Calculated properties

Within HSE06, sodium cyanide phase III is found to have a theoretical E_gap of 6.85 eV.
Within r2SCAN, ZnCr5Se8 in F-43m is found to have a theoretical E_gap of 0.00 eV.
Within r²SCANh, Cu2BeGeS4 in #121 is found to have a theoretical E_gap of 1.45 eV.
Within r²SCAN+rVV10, C8H7ClN2 in #15 is found to have a theoretical E_gap of 3.47 eV.
Within SCAN, ordered Nb3Al0.5Ga0.5 in #200 is found to have a theoretical E_gap of 0.00 eV.
BaMg2F8 in #12 was studied in r2SCAN, where its theoretical E_gap equals 2.02 eV.
Within HSE06+D3(BJ), Hf2ZrS4Te2 in #156 (at 1 GPa) is found to have a theoretical E_gap of 0.00 eV.
Within r²SCAN+rVV10, Cs2AgNbTe4 in Fddd is found to have a theoretical E_gap of 1.46 eV.